{"compound": "Cu4SnGe", "space_group": "Cmcm", "method": "r2SCAN", "n(Ge 4s) per atom summed over filled states": 1.6, "band center ε_4s − EF of occupied Ge states [eV]": -8.94, "n(Ge 4p) per atom summed over filled states": 3.3, "band center ε_4p − EF of occupied Ge states [eV]": -4.04}
{"compound": "ordered Mg0.5Cd0.5S", "space_group": "P1", "method": "r2SCAN", "n(Cd 4d) per atom summed over filled states": 10, "cadmium 4d band centre (filled states only, valence band top at zero) [eV]": -7.37, "n(S 3p) per atom summed over filled states": 5.3, "sulfur 3p band centre (filled states only, valence band top at zero) [eV]": -1.73}
{"compound": "Ag2HgSiSe3S", "space_group": "Cm", "method": "r²SCAN+rVV10", "n(Ag 4d) per atom summed over filled states": 9.8, "silver 4d band centre (filled states only, valence band top at zero) [eV]": -3.39, "n(Hg 5d) per atom summed over filled states": 10, "mercury 5d band centre (filled states only, valence band top at zero) [eV]": -6.93, "n(Si 3p) per atom summed over filled states": 2.2, "n(Se 4p) per atom summed over filled states": 4.7}
{"compound": "MoRu5", "space_group": "Cm", "method": "r2SCAN", "n(Mo 4d) per atom summed over filled states": 5.1, "band center ε_4d − EF of occupied Mo states [eV]": -2.92, "n(Ru 4d) per atom summed over filled states": 7.2, "band center ε_4d − EF of occupied Ru states [eV]": -3.09}
{"compound": "Hf2PtAl3", "space_group": "P63/mmc", "method": "r2SCAN", "n(Hf 5d) per atom summed over filled states": 3.1, "band center ε_5d − EF of occupied Hf states [eV]": -1.92, "n(Pt 5d) per atom summed over filled states": 8.9, "band center ε_5d − EF of occupied Pt states [eV]": -4.30, "n(Al 3p) per atom summed over filled states": 2.4, "band center ε_3p − EF of occupied Al states [eV]": -3.73}
{"compound": "Y6Si2AsTe3", "space_group": "C2/m", "method": "r²SCAN+rVV10", "n(Y 4d) per atom summed over filled states": 2.0, "n(Si 3p) per atom summed over filled states": 3.3, "band center ε_3p − EF of occupied Si states [eV]": -1.73, "n(As 4s) per atom summed over filled states": 1.5, "band center ε_4s − EF of occupied As states [eV]": -11.13, "n(As 4p) per atom summed over filled states": 4.0}
{"compound": "Mg3Pd4Al2", "space_group": "P-3m1", "method": "r2SCAN", "n(Pd 4d) per atom summed over filled states": 9.5, "band center ε_4d − EF of occupied Pd states [eV]": -3.60, "n(Al 3p) per atom summed over filled states": 2.7, "band center ε_3p − EF of occupied Al states [eV]": -3.39}
{"compound": "TiCuAuZn", "space_group": "F-43m", "method": "r2SCAN", "n(Zn 3d) per atom summed over filled states": 10, "band center ε_3d − EF of occupied Zn states [eV]": -7.51}
{"compound": "LaZnZr2N4", "space_group": "Cmcm", "method": "r2SCAN", "n(La 5d) per atom summed over filled states": 1.5, "band center ε_5d − EF of occupied La states [eV]": -4.90, "n(La 4f) per atom summed over filled states": 0.3, "band center ε_4f − EF of occupied La states [eV]": -3.61, "n(Zn 3d) per atom summed over filled states": 9.9, "band center ε_3d − EF of occupied Zn states [eV]": -8.84}
{"compound": "C9H7Br2NO2", "space_group": "Cc", "method": "r²SCAN+rVV10", "n(N 2p) per atom summed over filled states": 3.5, "nitrogen 2p band centre (filled states only, valence band top at zero) [eV]": -3.93, "n(Br 4p) per atom summed over filled states": 5.0, "bromine 4p band centre (filled states only, valence band top at zero) [eV]": -2.75}
{"compound": "La2AgAu4Ge3", "space_group": "P-4m2", "method": "r2SCAN", "n(Au 5d) per atom summed over filled states": 9.6, "band center ε_5d − EF of occupied Au states [eV]": -5.20, "n(Ge 4s) per atom summed over filled states": 1.5, "band center ε_4s − EF of occupied Ge states [eV]": -8.85, "n(Ge 4p) per atom summed over filled states": 3.1, "band center ε_4p − EF of occupied Ge states [eV]": -3.34}
{"compound": "NiV9O15", "space_group": "P-1", "method": "r²SCAN+U", "n(Ni 3d) per atom summed over filled states": 8.2, "band center ε_3d − EF of occupied Ni states [eV]": -3.98, "n(V 3d) per atom summed over filled states": 3.1, "band center ε_3d − EF of occupied V states [eV]": -2.93, "n(O 2p) per atom summed over filled states": 5.0, "band center ε_2p − EF of occupied O states [eV]": -4.89}
{"compound": "LaMg2SnGe", "space_group": "I4mm", "method": "r2SCAN", "n(Sn 5p) per atom summed over filled states": 3.5, "band center ε_5p − EF of occupied Sn states [eV]": -2.47, "n(Ge 4s) per atom summed over filled states": 1.6, "band center ε_4s − EF of occupied Ge states [eV]": -8.69, "n(Ge 4p) per atom summed over filled states": 3.6, "band center ε_4p − EF of occupied Ge states [eV]": -2.63}
{"compound": "C15H12ClNO5", "space_group": "P-1", "method": "r²SCAN+rVV10", "n(C 2p) per atom summed over filled states": 2.7, "carbon 2p band centre (filled states only, valence band top at zero) [eV]": -4.21, "n(H 1s) per atom summed over filled states": 0.7, "hydrogen 1s band centre (filled states only, valence band top at zero) [eV]": -4.98, "n(O 2p) per atom summed over filled states": 4.5, "oxygen 2p band centre (filled states only, valence band top at zero) [eV]": -3.20}
{"compound": "La3Mg2Ga", "space_group": "Cmmm", "method": "r2SCAN", "n(La 5d) per atom summed over filled states": 2.5, "band center ε_5d − EF of occupied La states [eV]": -1.27, "n(La 4f) per atom summed over filled states": 0.1, "band center ε_4f − EF of occupied La states [eV]": -0.72, "n(Ga 4s) per atom summed over filled states": 1.3, "band center ε_4s − EF of occupied Ga states [eV]": -5.82}
{"compound": "BiBS3O12", "space_group": "C2/c", "method": "r2SCAN", "n(Bi 6s) per atom summed over filled states": 1.9, "bismuth 6s band centre (filled states only, valence band top at zero) [eV]": -7.72, "n(Bi 6p) per atom summed over filled states": 1.1, "bismuth 6p band centre (filled states only, valence band top at zero) [eV]": -5.91, "n(B 2p) per atom summed over filled states": 1.1, "boron 2p band centre (filled states only, valence band top at zero) [eV]": -7.85}